DFT results

Task: estimate the r2SCAN+U result for Zn<sub>2</sub>NiV<sub>3</sub>O<sub>8</sub> (C2).
Answer: Neel temperature 42 K, mean field temperature 139 K, Curie Weiss temperature -21 K, magnon bandwidth 82 meV, fastest magnon speed 3.4 km/s and slowest magnon speed 1.4 km/s

Q: What does r2SCAN+U give for HgFeF<sub>6</sub> (P-1)?
A: The Neel temperature is 14 K, the mean field temperature is 19 K, the Curie Weiss temperature is 14 K, the magnon bandwidth is 3.7 meV, the fastest magnon speed is 0.65 km/s and the slowest magnon speed is 0.22 km/s.

Q: What does DFT-r2SCAN give for HfNbMn<sub>2</sub> (P4/mmm)?
A: The Neel temperature is 1290 K, the mean field temperature is 1460 K, the magnon bandwidth is 277 meV and the fastest magnon speed is 72 km/s.

Q: What does r2SCAN+U give for ZnNiHfO<sub>4</sub> (Imma)?
A: The Neel temperature is 16 K, the mean field temperature is 28 K, the Curie Weiss temperature is -2.1 K, the magnon bandwidth is 14 meV, the fastest magnon speed is 2.5 km/s and the slowest magnon speed is 0.48 km/s.